Stillinger-Weber (force field) gives Cd5S3Se2 (space group I-4m2, tetragonal) a unit cell volume of 519.0 Å³, a number of formula units Z of 2 and a volume per atom of 25.95 Å³.
MACE-MPA-0 (machine-learned potential) gives ZnB2ZrO6 (space group R-3) a unit cell volume (hexagonal axes, 30 atoms) of 310.5 Å³ and a volume per atom of 10.35 Å³.
PBEsol predicts that zinc-blende MgSe (space group F-43m) has a unit cell volume (Z = 4) of 209.2 Å³.
r2SCAN+rVV10 gives Cl6GaInTl2 (space group R-3, rhombohedral) a unit cell volume (hexagonal axes) of 851.7 Å³, a number of formula units Z of 3 and a volume per atom of 28.39 Å³.
LDA predicts that BCGeV (space group R3m, rhombohedral) has a unit cell volume (hexagonal axes) of 137.2 Å³ and a number of atoms in the cell of 12.
r²SCAN predicts that SbTeTh (space group P4/nmm, tetragonal) has a unit cell volume of 181.6 Å³ and a number of atoms in the cell of 6.
r2SCAN+U gives double perovskite MnNiO6Sc2 a unit cell volume of 197.2 Å³ and a number of atoms in the cell of 20.
r²SCAN predicts that GeHfNb3 (space group I4/mmm, tetragonal) has a unit cell volume of 366.6 Å³ and a number of formula units Z of 4.
optB88-vdW predicts that BCaMg2N3 (space group P63/mmc, hexagonal) has a unit cell volume (Z = 2) of 205.3 Å³.
r²SCAN gives Mg2ZnWN4 (space group I-42m) a unit cell volume (16 atoms) of 202.1 Å³.
LDA predicts that CNTi2W2 (space group I-4m2, tetragonal) has a unit cell volume (12 atoms) of 145.5 Å³.
HSE12s+SOC predicts that AuInSb2 (space group Pmm2, orthorhombic) has a unit cell volume (4 atoms) of 99.16 Å³ and a volume per atom of 24.79 Å³.